DFT results

When InAg2AlO4 in #164 (on the lattice of ScAg2InO4) is calculated with HSE06, the calculated band gap Eg is 1.94 eV. We ran r²SCAN with HSE06 band edges on F on O's site in AuOF in R-3 and found that its zero-phonon line for hole capture in charge state 0 is 1.87 eV, its E_rel (h⁺ capture at q = 0) is 0.22 eV, its avg. phonon energy (h⁺ capture at q = 0) is 56 meV, its classical activation energy for non-radiative capture of a hole by the defect with charge 0 is 3.15 eV, its peak photon energy emitted if hole capture by the 0 charge state is radiative is 1.65 eV and its PL FWHM (300 K, hole capture, initial charge 0) is 0.29 eV. We ran r²SCAN+rVV10 on C10H11BrN3O3Re in #2 and found that its Vzz(Re) is 20.2 ×10²¹ V/m², its rhenium electric field gradient (EFG) asymmetry parameter is 0.88, its Re quadrupolar coupling constant CQ (absolute value) is 946 MHz, its highest NQR transition frequency for Re is 255 MHz, its Vzz(Br) is 26.5 ×10²¹ V/m² and its bromine electric field gradient (EFG) asymmetry parameter is 0.30. When La4P3Se in Cmmm is calculated with r²SCAN+rVV10, the distance between the nearest lanthanum and phosphorus atoms is 2.97 Å and the distance between the nearest lanthanum and selenium atoms is 3.08 Å. We ran r²SCAN on InYCa in #156 and found that its imaginary part of the interband dielectric function at 3 eV is 8.3 and its imaginary part of the interband dielectric function at 5 eV is 5.0. When V6SnO12 in #148 is calculated with r²SCAN, for the best-conducting or the mean polarisation (remark: above a zero of ε1 at 0.71 eV that is too damped to count), the first plasmon energy Ep (best-conducting or mean polarisation) is 11.09 eV. We ran rev-vdW-DF2 on Ta4Ti4SiGe3 in #38 and found that its volume per atom is 17.0 Å3/atom. We ran r²SCAN on CrCoS3 in #11 (at 600 K) and found that its single-grain lattice thermal conductivity κl (a axis, 100 nm grain) is 3.0 W/m-K, its b-axis κph within one 100 nm crystallite is 7.0 W/m-K and its phonon thermal conductivity in the c direction inside one 100 nm grain is 2.1 W/m-K. We ran r²SCAN on CuReO3F2 in P21/m and found that its energy above the convex hull is 35 meV/atom, its cohesive energy is 4.86 eV atom⁻¹, its crystal density is 6.14 g/cm3 and its E_form (SOC) is -1.748 eV atom⁻¹. We ran r²SCAN+rVV10 on a-Bi0.63Pb0.37O1.32 (remark: a learned potential made the glass; this method failed its lab check; its conductivities tend to be low) and found that its kAF (T = 300 K) is 0.388 W/m-K and its thermal diffusivity at 300 K is 0.213 mm²/s. When RhPSe in #29 is calculated with r²SCAN, the energy above the convex hull is 0.0 meV/atom, the cohesive energy is 4.54 eV atom⁻¹ and the crystal density is 7.13 g/cm3. Experiment gives RhPSe (pyrite type, P213) a density of 7.26 g/cm³ (298 K, ordered, X-ray density). When Zr3S3Se2Te in #156 (-0.8% biaxial strain in the (0001) plane) is calculated with rev-vdW-DF2, the electronic density of states near the Fermi level (within about 0.2 eV) is 0.224 states/eV per atom, the energy relative to the unstrained structure is 1.414 meV/atom and the average in-plane stress (tensile positive) is -1.106 GPa. When Pd2ZrSr in #123 (-1% biaxial strain in the (001) plane) is calculated with PBEsol+SOC, the calculated band gap Eg is 0.00 eV. We ran HISS on Co4TaTi3Ge4 in #25 and found that its electronic density of states near the Fermi level (within about 0.4 eV) is 0.430 states/eV per atom. When Fe2MnGe in Fm-3m is calculated with r²SCAN, the reflectance at 450 nm is 51 %, the reflectance at 550 nm is 53 %, the reflectance at 633 nm is 58 % and the reflectance at 650 nm is 58 %. We ran r²SCAN on HfPbSr2Si2O10 in #2 and found that its volume per atom is 13.6 Å3/atom. When C12H17ClN4O in #2 is calculated with HSE06, the calculated band gap Eg is 4.03 eV. We ran r²SCAN + SOC on conduction-band electrons in InZnAgF6 in #163 and found that its Seebeck coefficient α for a doping density of 1e+18/cm³ at 600 K is -491 uV/K, its Seebeck coefficient α for a doping density of 1e+19/cm³ at 600 K is -295 uV/K and its Seebeck coefficient α for a doping density of 1e+20/cm³ at 600 K is -125 uV/K. When Cd5HgS3Te3 in Cm is calculated with PBEsol, the E_f is -0.41 eV atom⁻¹. We ran r²SCAN+rVV10 on CoCu2SiSe2Te2 in #5 (remark: not the ground state) and found that its E_f is -0.20 eV atom⁻¹. We ran GFN1-xTB (tight binding) on SiGe in #187 (+3.6% shear strain between [0001] and [11-20]) and found that its lowest Γ-point phonon frequency excluding acoustic modes (imaginary reported as negative) is 49.69 1/cm. We ran r²SCAN on Al5Mn6Cr in #65 and found that its g(EF) is 0.49 per eV per atom. We ran r²SCAN+rVV10 on Tl4RhSbCl12 in P4/mmm and found that its Sb quadrupolar coupling constant CQ (absolute value) is 42.1 MHz and its highest NQR transition frequency for Sb is 12.6 MHz. When Sn6TiF16 in #15 is calculated with r²SCAN+rVV10, the calculated minimum direct band gap is 2.62 eV and the calculated fundamental gap including spin–orbit effects is 2.60 eV. When Mn at the Cr position (MnCr) in CrN in #139 (1 in 16) is calculated with vdW-DF-cx (remark: doubtful: the moment doesn't fit the electron count, so bands are partly filled on this k-mesh), the calculated ε(lowest unoccupied) − ε(highest occupied) is 0.000 eV. When CdBaB2O5 in #5 is calculated with PBEsol, the transverse elastic wave velocity in the polycrystal is 1.799 km/s and the ΘD (elastic) is 252.1 K. We ran r²SCAN on InB3O6 in #5 and found that its 46 component of the elastic stiffness tensor in Voigt notation is -4.2 GPa. When W3Ta3B4 in #38 is calculated with r²SCAN, the tantalum 5d occupation number per atom is 3.9, the occupied Ta 5d band center relative to the Fermi level is -3.82 eV, the tungsten 5d occupation number per atom is 4.9, the occupied W 5d band center relative to the Fermi level is -3.61 eV, the boron 2p occupation number per atom is 2.6 and the occupied B 2p band center relative to the Fermi level is -4.69 eV. We ran r²SCAN on ZrMo3B2C2 in Amm2 (remark: metallic, and in good metals electrons carry most of the heat) and found that its bulk modulus divided by modulus of rigidity is 1.57, its speed of sound (longitudinal) is 8.19 km/s, its transverse speed of sound is 4.81 km/s, its average sound velocity is 5.33 km/s, its characteristic Debye temperature Θ is 713 K and its κ_min is 2.0 W/m-K. When Bi2Au2LaK in #164 is calculated with r²SCAN+rVV10, the E_f is -0.69 eV atom⁻¹. When Bi2Ca in #63 is calculated with HSE06, intrinsic part, bands filled at 300 K, the spin Hall conductivity (HSE06) is 422 ħ/e S/cm and the HSE06 spin Hall conductivity with spin polarization parallel to the spin current is 291 ħ/e S/cm. When the (10-11) surface of CsIn2Sb2 in P-3m1 is calculated with r²SCAN+rVV10, the work function φ is 3.25 eV.